DFT results

formula, space group, method, energy below which phonons contribute half of the electrical resistivity at 77 K [meV]
ScRhIrSi2, I-4m2, DFT (r2SCAN), 16